CaZnF4 (space group I41/a) by r²SCAN → unit cell volume 303.6 Å³, number of formula units Z 4